Computed values

Ge₂TeSe (Pm), Ge monovacancy, Wyck. 1a, frac. coords. 0 0 0 | r²SCAN+rVV10 with HSE06 band edges (remark: Its formation energy is below zero at every Fermi level, so either the crystal takes up this defect in bulk, or a competing phase that would limit it isn't listed) | transition level above valence band (0/-1): 0.00 eV | transition level below conduction band (0/-1): 0.20 eV | transition level above valence band (-1/-2): 0.00 eV | transition level below conduction band (-1/-2): 0.20 eV
RbK₃Cu₁₂Se₈ (Pm) | r2SCAN meta-GGA | volume: 19.9 Å³ per atom